First-principles data

BaGeS3 (C2/m, No. 12)
functional: r2SCAN+rVV10
effective mass mn* for electrons 7° away from [10−1]: 0.70 m_e
electron effective mass at 31° from the normal to the ab plane: 1.3 m_e
electron effective mass along the b axis: 1.5 m_e

TlBr2F (C2/m)
functional: r2SCAN+rVV10
electron effective mass along the b axis: 0.46 m_e
me* at 6° from c: 0.53 m_e
electron effective mass m* along a direction tilted 6° from the reciprocal axis a*: 0.67 m_e

Na4CeY3Se8 (R-3m)
functional: r2SCAN+rVV10
conduction-band effective mass parallel to the ab plane: 0.60 m_e
electron effective mass along [001]: 0.78 m_e

AgCrS4Ti (P2/m, No. 10)
functional: DFT-r2SCAN
electron effective mass along the b axis: 0.25 m_e
effective mass mn* for electrons 3° away from [101]: 0.56 m_e
effective mass mn* for electrons 2° away from [10−1]: 18 m_e

Ba6Ga4La2O15 (Cc, No. 9)
functional: DFT-r2SCAN
electron effective mass at 2° from the normal to the ab plane: 0.53 m_e
electron effective mass perpendicular to that direction: 0.45 m_e

K2Li12Te7 (P-3, No. 147)
functional: DFT-r2SCAN
conduction-band effective mass parallel to the ab plane: 1.3 m_e
electron effective mass along [001]: 0.63 m_e

F3Mo5O12 (P1, No. 1)
functional: r2SCAN+U
effective mass mn* for electrons 13° away from [011]: 0.32 m_e
effective mass mn* for electrons 25° away from [11−1]: 0.47 m_e

CeCsHgS3 (Cmcm, No. 63)
functional: r2SCAN+rVV10
effective mass of electrons along the crystallographic a axis: 0.33 m_e
electron effective mass along [001]: 0.35 m_e
electron effective mass along the b axis: 0.64 m_e

KNaO6Ta2 (P4/mmm, No. 123)
functional: DFT-r2SCAN
conduction-band effective mass parallel to the ab plane: 0.45 m_e
electron effective mass along [001]: 0.47 m_e

Br8In3K3Mn (R-3m, No. 166)
functional: r2SCAN+U+rVV10
conduction-band effective mass parallel to the ab plane: 0.48 m_e
electron effective mass along [001]: 2.4 m_e

BiLiMgO4 (Imma, No. 74)
functional: DFT-r2SCAN
electron effective mass along the b axis: 0.38 m_e
electron effective mass along [001]: 0.39 m_e
effective mass of electrons along the crystallographic a axis: 0.45 m_e

LaAuTeS (Pbcm)
functional: r2SCAN+rVV10
electron effective mass along the b axis: 0.38 m_e
electron effective mass along [001]: 0.47 m_e
effective mass of electrons along the crystallographic a axis: 2.5 m_e